DFT results

We ran r²SCAN on the Sn₃Hg₈Ba₃(123) surface (Immm, #71) (remark: on (123), N next to Ba, H to Ba and Sn) and found that its activation barrier E_a for dissociative adsorption of NH₃(g) calculated with the r2SCAN functional is 0.95 eV, its r2SCAN NH₃* dissociation barrier is 1.68 eV and its NH₃ dissociation TS energy (r2SCAN) is 0.948 eV.